Computed values

Within r2SCAN, a (100) film of Rb2NiSb2 (about 7 Å thick (on the ordered crystal's own axes), with As for the outermost Sb) is found to have an IP of 1.8 eV.